According to DFT (r2SCAN), RbVSe2 [I-4m2] has an elastic tensor component C12 of 14.34 GPa, an elastic tensor component C13 of 22.97 GPa, an elastic tensor component C33 of 48.99 GPa, an elastic tensor component C44 of 17.01 GPa, a maximum atom-resolved spin moment of 2.007 Bohr magnetons and a Hill-averaged Poisson ratio of 0.294.

According to DFT-PBEsol, tetragonal MnIrGa [#107] (remark: not the ground state) has an elastic tensor component C12 of 110.7 GPa, an elastic tensor component C13 of 175.4 GPa, an elastic tensor component C33 of 282.8 GPa, an elastic tensor component C44 of 95.63 GPa, a maximum atom-resolved spin moment of 1.346 Bohr magnetons and a Hill-averaged Poisson ratio of 0.304.